{"compound": "intermetallic Nb3In", "space_group": "P4/mmm", "method": "HSE06", "unit cell volume (Z = 1) [Å³]": 74.76}
{"compound": "CaVOS2", "space_group": "C2/m", "method": "r2SCAN+rVV10", "unit cell volume [Å³]": 320.0, "number of atoms in the cell": 20, "volume per atom [Å³]": 16.00}
{"compound": "intermetallic Y3TiGa12", "space_group": "P4/mmm", "method": "r2SCAN", "unit cell volume (Z = 1) [Å³]": 291.0, "volume per atom [Å³]": 18.19}
{"compound": "CoNi", "space_group": "R-3m", "method": "MACE-MPA-0 (machine-learned potential)", "unit cell volume (hexagonal axes, Z = 6) [Å³]": 131.2, "volume per atom [Å³]": 10.94}
{"compound": "YSbO3", "space_group": "R3m", "method": "r2SCAN", "unit cell volume (hexagonal axes) [Å³]": 265.7, "number of atoms in the cell": 15}
{"compound": "Cd3(SO4)F4", "space_group": "P-3", "method": "HSE06+D3", "unit cell volume (Z = 2) [Å³]": 312.2}
{"compound": "BiSbAsP", "space_group": "P1", "method": "PBEsol", "unit cell volume (8 atoms) [Å³]": 200.4, "volume per atom [Å³]": 25.06}
{"compound": "Sr4PtO6 (strontium platinum oxide)", "space_group": "R-3c", "method": "r2SCAN", "unit cell volume (hexagonal axes) [Å³]": 980.8, "number of atoms in the cell": 66}
{"compound": "AsNS2F6", "space_group": "C2/m", "method": "r2SCAN+D3(BJ)", "unit cell volume (20 atoms) [Å³]": 309.0}
{"compound": "InPS4", "space_group": "I-4", "method": "r2SCAN+D4", "unit cell volume [Å³]": 290.6, "number of atoms in the cell": 12, "volume per atom [Å³]": 24.22}
{"compound": "LuSe5 (lutetium selenide)", "space_group": "Cmcm", "method": "rev-vdW-DF2", "unit cell volume [Å³]": 639.5, "number of atoms in the cell": 24}
{"compound": "Sc2Al3Ge2 (scandium aluminum germanide)", "space_group": "C2/m", "method": "r2SCAN", "unit cell volume (Z = 2) [Å³]": 246.6}
{"compound": "CaSrTi2O6", "space_group": "P4mm", "method": "PBEsol", "unit cell volume [Å³]": 116.6, "number of formula units Z": 1, "volume per atom [Å³]": 11.66}
{"compound": "Mg2OTe", "space_group": "Pmmn", "method": "HSE06", "unit cell volume (8 atoms) [Å³]": 139.5, "volume per atom [Å³]": 17.44}
{"compound": "C12H18Cd2Cl4N6S2", "space_group": "P-1", "method": "HSE06+D3(BJ)", "unit cell volume [Å³]": 524.5, "number of formula units Z": 1}
{"compound": "Pd2Ag2Al", "space_group": "I4/mmm", "method": "r2SCAN+SOC", "unit cell volume (10 atoms) [Å³]": 155.0}